Calculated properties

We ran r2SCAN+rVV10 on C₇H₁₁NO₈Sr (P1̄) and found that its single-crystal elastic constant C45 is 9.4 GPa, its single-crystal elastic constant C46 is 0.0 GPa and its single-crystal elastic constant C56 is 0.0 GPa.
When CsMgBiPo₃ (P2₁/m) is calculated with r2SCAN+rVV10, the abs(C_Q) for Mg is 2.10 MHz, the highest-frequency Mg NQR line is 0.605 MHz, the main component V_zz of the EFG tensor at Bi is -9.28 ×10²¹ V/m², the Bi-site field-gradient asymmetry parameter is 0.20, the abs(C_Q) for Bi is 94.6 MHz and the highest-frequency Bi NQR line is 15.7 MHz.
We ran r2SCAN on ordered Hg₀.₅Zn₀.₅S (P3m1) and found that its theoretical energy gap is 0.82 eV.
When La2Ni2Al (Immm) is calculated with r2SCAN, the number of electrons in occupied 3p states per Al atom is 2.2 and the E_F-referenced center of mass of the occupied Al 3p partial DOS is -2.14 eV.
When Pd₆PtSi (R3̄) is calculated with r2SCAN, the cell volume per atom is 15.2 Å³ per atom.
We ran rev-vdW-DF2 on NaSrZnBi (F4̄3m) (remark: doubtful: the gap is so narrow that the bands may be inverted) and found that its orientationally averaged effective hole mass (harmonic average) is 0.246 m_e.
When CuSiO3 (Pmma) (-2.4% biaxial strain in the (001) plane) is calculated with rev-vdW-DF2 (remark: not the ground state; doubtful: the gap is so narrow that the bands may be inverted), the orientationally averaged effective hole mass (harmonic average) is 2.193 m_e.
When CoSc₆Br₁₀ (P1̄) is calculated with r2SCAN+rVV10, the Pugh's ratio B/G is 1.44, the compressional wave velocity is 3.64 km s⁻¹, the transverse elastic wave velocity v_t is 2.19 km s⁻¹, the mean sound speed is 2.42 km s⁻¹, the θ_Debye is 243 K and the minimum lattice thermal conductivity κ_min is 0.51 W/m·K.
We ran LDA on KLi₂IrH₆ (P3̄m1) and found that its orientationally averaged effective hole mass (harmonic average) is 0.999 m_e, its G_VRH is 10.09 GPa, its VRH Young's modulus is 26.56 GPa, its elastic stiffness c11 is 58.18 GPa and its elastic stiffness c12 is 9.93 GPa.
We ran r2SCAN on Y₅Sn₄ (Pnma) and found that its Y-4d N(E_F) per eV per Y atom is 0.55, its Sn-5s N(E_F) per eV per Sn atom is 0.019 and its Sn-5p N(E_F) per eV per Sn atom is 0.30.
We ran r2SCAN on Nb2O5 (P212121) and found that its E_hull is 66 meV per atom, its cohesive energy is 6.69 eV per atom and its calculated density is 4.31 g/cm3. As measured, Nb2O5 (phase not stated) has a cohesive energy of 6.85 eV per atom (atomization enthalpy at 298 K, from measured heats, thermochemical cycle) and a density of 4.55 g/cm³.
We ran vdW-DF-cx on MoHf₂Se₃Te₃ (P3m1) and found that its electronic density of states near the Fermi level (within about 0.2 eV) is 0.294 states/eV per atom.